DFT results

Sc3GeS2 (P-3m1) was studied in r2SCAN (remark: metallic, and in good metals electrons carry most of the heat), where its electronic thermal conductivity LσT at 300 K (Wiedemann–Franz) equals 20 W/(m K), its B/G equals 1.51, its longitudinal acoustic velocity equals 6.51 km s⁻¹, its speed of sound (transverse waves) equals 3.86 km s⁻¹, its mean acoustic wave velocity equals 4.28 km s⁻¹, its T_Debye equals 478 K and its glass limit of κ_lat equals 1.1 W/(m K).